Na2Mn2PaTe6 (C2/m) was studied in r2SCAN+rVV10, where its volume of the conventional unit cell (22 atoms) equals 669.7 Å³. BaAuCd3 (I4mm) was studied in r2SCAN meta-GGA, where its cell volume V (10 atoms) equals 270.7 Å³ and its volume per atom equals 27.07 Å³. As4SeS (P-3m1) was studied in r2SCAN+D3(BJ), where its unit cell volume equals 258.6 Å³, its number of formula units Z equals 2 and its volume per atom equals 21.55 Å³. Hf3MoC2N2 (R-3m) was studied in DFT (PBEsol), where its unit-cell volume (hexagonal axes) equals 269.4 Å³ and its number of atoms in the cell equals 24. Mn4Fe3Al (P4mm) was studied in r2SCAN meta-GGA, where its unit cell volume (Z = 1) equals 104.6 Å³. YSc3InN5 (Imm2) was studied in DFT (PBE), where its unit-cell volume (Z = 2) equals 250.5 Å³. FeCoB (Fmmm) was studied in r2SCAN meta-GGA, where its unit cell volume equals 211.9 Å³ and its number of formula units Z equals 8. Within PET-OMAD-S (machine-learned potential), Ga2Al2SbAs3 (Pm) is found to have a cell volume of 193.7 Å³ and a number of formula units Z of 1. AlCrTe4 (P2/m) was studied in r2SCAN+rVV10, where its volume of the conventional unit cell (6 atoms) equals 162.6 Å³. La5I (P-3m1) was studied in r2SCAN meta-GGA, where its unit cell volume equals 228.1 Å³ and its number of atoms in the cell equals 6. Within DFT-LDA, SrHfO3 (Pnma) is found to have a unit cell volume of 262.0 Å³ and a number of atoms in the cell of 20. Within GFN1-xTB (tight binding), SiGe (Cm) is found to have a volume of the unit cell of 277.1 Å³ and a number of formula units Z of 6. Pt10CuNi (Imm2) was studied in optPBE-vdW (remark: doubtful), where its unit cell volume equals 368.4 Å³ and its number of atoms in the cell equals 24. Within r2SCAN+rVV10, Cs(OF2)(PF6) (P-1) is found to have a conventional cell volume (22 atoms) of 327.6 Å³ and a volume per atom of 14.89 Å³. Ga5AlN6 (P3m1) was studied in PET-OMat-S+D3(BJ) (machine-learned potential), where its cell volume V (Z = 1) equals 135.9 Å³. BPS4 (I222) was studied in rev-vdW-DF2, where its unit cell volume (Z = 2) equals 256.1 Å³. PInO3 (Pnma) was studied in DFT (PBEsol), where its unit cell volume equals 241.5 Å³, its number of atoms in the cell equals 20 and its volume per atom equals 12.07 Å³. MnNiSi (Pnma) was studied in DFT (PBEsol), where its volume of the conventional unit cell equals 137.9 Å³, its number of atoms in the cell equals 12 and its volume per atom equals 11.49 Å³. Pt3Cu2 (C2/m) was studied in DFT (PBEsol), where its volume of the conventional unit cell equals 137.6 Å³ and its number of atoms in the cell equals 10. AsNO (I2_12_12_1) was studied in r2SCAN meta-GGA, where its unit cell volume (Z = 4) equals 178.2 Å³ and its volume per atom equals 14.85 Å³. Mg4AgAl (I422) was studied in BEEF-vdW, where its conventional cell volume (Z = 2) equals 254.4 Å³. Within DFT (PBEsol), SnGe6Si (R3m) is found to have a volume of the conventional unit cell (hexagonal axes) of 572.9 Å³ and a number of formula units Z of 3. Ba2PtSi (R3m) was studied in r2SCAN meta-GGA, where its unit-cell volume (hexagonal axes) equals 447.4 Å³, its number of atoms in the cell equals 12 and its volume per atom equals 37.28 Å³. Within DFT-LDA, PrFe2GaP (I4mm) (remark: doubtful) is found to have a cell volume V of 151.5 Å³ and a number of formula units Z of 2. BiTeBr (P2_1/m) was studied in DFT-LDA, where its unit-cell volume equals 204.2 Å³ and its number of formula units Z equals 2. Within r2SCAN meta-GGA, Tl2Sb2O(PO4)2 (Cm) is found to have a cell volume V (30 atoms) of 548.1 Å³. BaPb3 (Pm-3m) was studied in DFT (PBEsol), where its unit-cell volume (Z = 1) equals 126.8 Å³. Within r2SCAN meta-GGA, NbMoCo6 (P4/mmm) is found to have a conventional cell volume (Z = 1) of 94.58 Å³. Eu2O2Se (P-3m1) was studied in r2SCAN meta-GGA, where its conventional cell volume equals 93.24 Å³, its number of formula units Z equals 1 and its volume per atom equals 18.65 Å³. RePd5Si (P4/mmm) was studied in r2SCAN meta-GGA, where its volume of the conventional unit cell (Z = 1) equals 106.0 Å³. Within r2SCAN meta-GGA, BaRh3Si2 (Imma) is found to have a volume of the conventional unit cell (24 atoms) of 411.1 Å³. Within MACE-MPA-0 (machine-learned potential), Mg6Te5Se (C2/m) is found to have a unit cell volume (24 atoms) of 617.7 Å³ and a volume per atom of 25.74 Å³.